First-principles data

* LiFeF₃ (P2₁3): DFT (PBEsol) (remark: another spin order may be lower) magnetic moment 4.0 μB/formula unit
* Ba2TiS4 (Pnma): r2SCAN+rVV10 magnetic moment 0.00 μB/formula unit
* Li₃Ba₄PdP₂ (R3m): DFT (r2SCAN) magnetic moment 0.9 μB/formula unit
* double perovskite Ba₂CdOsO₆: HSEsol (remark: another spin order may be lower) magnetic moment 2.0 μB/formula unit
* CaZr₂O₂ (R3̄m): DFT (r2SCAN) magnetic moment 0.00 μB/formula unit
* CaFeScO4 (P21/m): r2SCAN+U magnetic moment 0.00 μB/formula unit
* cubic perovskite cesium manganese trichloride: DFT (PBE) magnetic moment 0.00 μB/formula unit
* tin tetrafluoride (C2/c): DFT (PBE) magnetic moment 0.00 μB/formula unit